Q: What does r²SCAN give for rubidium samarium copper sulfide (RbSm₂CuS₄) (Cmcm)?
A: The Froehlich coupling parameter of the electron polaron is 1.77, the polaron binding energy for electrons is 58 meV, the m*_pol (electron) is 0.95 m0, the Fröhlich polaron coupling constant for holes is 2.13, the binding energy E_pol of a hole polaron is 71 meV and the polaron-renormalised hole mass is 1.6 m0.